{"compound": "Pr4Rh3Cu", "space_group": "Pmm2", "method": "r2SCAN+rVV10", "conventional cell volume (8 atoms) [Å³]": 185.1, "volume per atom [Å³]": 23.14}
{"compound": "orthorhombic Sc₄PSeS₂", "space_group": "Imma", "method": "PET-MAD-S 1.6 (machine-learned potential)", "unit-cell volume (32 atoms) [Å³]": 598.0}
{"compound": "KFeCr2O8", "space_group": "C2/m", "method": "SevenNet-l3i5 (machine-learned potential)", "unit cell volume (Z = 2) [Å³]": 390.5}
{"compound": "monoclinic MoTe₂", "space_group": "P2₁/m", "method": "rev-vdW-DF2", "unit cell volume (Z = 4) [Å³]": 308.6}
{"compound": "Ba2Y2O5", "space_group": "P21/c", "method": "PBEsol", "remark": "doubtful: the cell's symmetry or starting geometry may have kept it from a lower structure", "cell volume (18 atoms) [Å³]": 435.4, "volume per atom [Å³]": 24.19}
{"compound": "orthorhombic Ba₂As₂O₇", "space_group": "Imma", "method": "PBEsol", "unit cell volume (44 atoms) [Å³]": 574.4}
{"compound": "orthorhombic Ba₂PbSi₂O₆(SO₄)", "space_group": "Pnma", "method": "r²SCAN", "cell volume (Z = 4) [Å³]": 979.8, "volume per atom [Å³]": 15.31}
{"compound": "MgNdPtGe2", "space_group": "I-4m2", "method": "LDA+U", "unit-cell volume [Å³]": 188.1, "number of formula units Z": 2, "volume per atom [Å³]": 18.81}
{"compound": "orthorhombic Tl₃PS₄", "space_group": "Pnma", "method": "PBE+D3", "remark": "D3 may have made this false", "unit cell volume (Z = 4) [Å³]": 921.9, "volume per atom [Å³]": 28.81}
{"compound": "orthorhombic Cs₂RbKI₄", "space_group": "Cmmm", "method": "r2SCAN+D4", "conventional cell volume [Å³]": 849.6, "number of formula units Z": 2}
{"compound": "tetragonal CoPdPt₂Ge₂Si₂", "space_group": "I4mm", "method": "PET-OMAD-S (machine-learned potential)", "unit cell volume [Å³]": 226.6, "number of formula units Z": 2}
{"compound": "triclinic Ag₂HgSiSe₃S", "space_group": "P1", "method": "r²SCAN", "volume of the unit cell (Z = 1) [Å³]": 196.7, "volume per atom [Å³]": 24.59}
{"compound": "triclinic C₇H₆S₅", "space_group": "P-1", "method": "r2SCAN+rVV10", "conventional cell volume (Z = 2) [Å³]": 474.1, "volume per atom [Å³]": 13.17}
{"compound": "rhombohedral KNi₂Se₃", "space_group": "R-3m", "method": "r²SCAN", "unit cell volume (hexagonal axes) [Å³]": 826.2, "number of atoms in the cell": 36}
{"compound": "BaHgGa", "space_group": "P63/mmc", "method": "r2SCAN+rVV10", "unit-cell volume (Z = 2) [Å³]": 180.2, "volume per atom [Å³]": 30.04}
{"compound": "tetragonal Ta₂Ru₅AlB₂", "space_group": "P4/mbm", "method": "PBE", "conventional cell volume (Z = 2) [Å³]": 258.0}